DFT results

Calculations on Au2P3 (C2/m) with DFT (PBE) yield a conventional cell volume of 392.9 Å³, a number of atoms in the cell of 20 and a volume per atom of 19.64 Å³. Calculations on KNaCu2Te2 (P-3m1) with MACE-MPA-0 (machine-learned potential) yield a unit cell volume of 164.7 Å³, a number of formula units Z of 1 and a volume per atom of 27.45 Å³. With DFT-LDA, we obtain for Zr₄C₂SbS (P6̄m2) a unit cell volume (8 atoms) of 127.5 Å³ and a volume per atom of 15.94 Å³. With r²SCAN+U, we obtain for NaAgFeF6 (P42nm) a unit-cell volume (Z = 2) of 239.8 Å³. With DFT (PBEsol), we obtain for Ca2LaInN (P4/mmm) a unit cell volume (5 atoms) of 120.9 Å³. With r²SCAN+rVV10, we obtain for WMo₃Se₈ (P6̄m2) a conventional cell volume of 247.8 Å³, a number of formula units Z of 1 and a volume per atom of 20.65 Å³. With rev-vdW-DF2, we obtain for ZrTa₂MoS₈ (Cm) a volume of the conventional unit cell (24 atoms) of 472.4 Å³. With BEEF-vdW, we obtain for perovskite SrFeO₃ a cell volume of 57.75 Å³ and a number of atoms in the cell of 5.